Calculated properties

RuCrP (Pnma) (start: r²SCAN) was studied in spin-polarised G₀W₀@r2SCAN (with r2SCAN+U's spin-orbit coupling added), where its splitting of the conduction edge between the spins by G0W0 from r2SCAN with spin-orbit coupling equals 0.00 eV and its margin from the conduction edge up to the lowest empty d level by G0W0 from r2SCAN with spin-orbit coupling equals 0.00 eV.